r²SCAN+U+rVV10 predicts that monoclinic Co(NO₃)₂·2H₂O [P2₁/c] has a square root of the a-axis mean-square displacement of H at 298 K of 0.200 angstrom, an rms displacement of H along the b axis at 298 K of 0.220 angstrom, a √⟨u_c²⟩ of H at 298 K of 0.209 angstrom, a square root of the a-axis mean-square displacement of O at 298 K of 0.119 angstrom, an rms displacement of O along the b axis at 298 K of 0.129 angstrom and a √⟨u_c²⟩ of O at 298 K of 0.132 angstrom.
r²SCAN+rVV10 predicts that C14H14S2 [P21/c] has an effective mass of electrons at an angle of 11° to the crystallographic a axis of 2.6 m_e, an electron effective mass along [010] of 3.9 m_e and a conduction-band effective mass at 11° from the normal to the (001) plane of 4.5 m_e.
DFT (r2SCAN) gives BaSr2Ag9 [R-3m] a Ba-site V_zz of 10.9 ×10²¹ V/m², a η_Q(Ba) of 0.00, a magnitude of e²qQ/h at the Ba site of 62.5 MHz and a max. NQR freq. (Ba) of 31.2 MHz.
DFT (r2SCAN) predicts that orthorhombic Ca₄PtCu₃ [Pmm2] has a density of states at the Fermi energy of 0.39 per eV per atom.